Calculated properties

## Y3RhIr2Ga2Sn [Amm2]
r2SCAN meta-GGA results
colour parameter L*: 74
a* coordinate in CIELAB color space: 0.00
CIELAB yellow-blue coordinate b*: -7
chroma (C*ab): 7

## MgPd₈ [I4/mmm, no. 139]
r2SCAN meta-GGA results
colour parameter L*: 86
a* coordinate in CIELAB color space: 0.00
CIELAB yellow-blue coordinate b*: 4
chroma (C*ab): 4

## AcCuGa₆ [P4/mmm, no. 123]
r2SCAN meta-GGA results
colour parameter L*: 82
a* coordinate in CIELAB color space: 0.00
CIELAB yellow-blue coordinate b*: -3
chroma (C*ab): 3

## SrMg2Sn [P4/nmm]
r2SCAN meta-GGA results
colour parameter L*: 80
a* coordinate in CIELAB color space: -4
CIELAB yellow-blue coordinate b*: 1
chroma (C*ab): 4

## CaRh₄Ge₆ [I4̄2m, no. 121]
r2SCAN meta-GGA results
colour parameter L*: 76
a* coordinate in CIELAB color space: -2
CIELAB yellow-blue coordinate b*: 1
chroma (C*ab): 3

## CrFeCo₂ [P4/mmm, no. 123]
r2SCAN meta-GGA results
colour parameter L*: 85
a* coordinate in CIELAB color space: -2
CIELAB yellow-blue coordinate b*: -2
chroma (C*ab): 3

## La2Pt4CuZn3 [P-4m2]
r2SCAN meta-GGA results
colour parameter L*: 76
a* coordinate in CIELAB color space: 5
CIELAB yellow-blue coordinate b*: 0.00
chroma (C*ab): 5

## YPdAl3 [P21/m]
r2SCAN meta-GGA results
colour parameter L*: 80
a* coordinate in CIELAB color space: 0.00
CIELAB yellow-blue coordinate b*: 4
chroma (C*ab): 4

## MgZn2-type LuRe₂
r2SCAN meta-GGA results
colour parameter L*: 83
a* coordinate in CIELAB color space: 1
CIELAB yellow-blue coordinate b*: 6
chroma (C*ab): 6

## ScCo₂AlC [Cmcm, no. 63]
r2SCAN meta-GGA results
colour parameter L*: 76
a* coordinate in CIELAB color space: -2
CIELAB yellow-blue coordinate b*: 3
chroma (C*ab): 4

## Y₂TiRuSi₂ [P4̄m2, no. 115]
r2SCAN meta-GGA results
colour parameter L*: 73
a* coordinate in CIELAB color space: 7
CIELAB yellow-blue coordinate b*: 3
chroma (C*ab): 7

## CaAu₄Ga₂Sn [R3̄m, no. 166]
r2SCAN meta-GGA results
colour parameter L*: 89
a* coordinate in CIELAB color space: 2
CIELAB yellow-blue coordinate b*: -2
chroma (C*ab): 3